LDA run on monoclinic yttrium pyrogermanate [C2/m], +1% biaxial strain in the (001) plane finished: energy relative to the unstrained cell = 1.554 meV/atom, mean in-plane stress, positive in tension = 1.856 GPa
r²SCAN run on rhombohedral Ti4C3Bi [R-3m] (remark: elastically unstable) finished: density = 6.91 g/cm³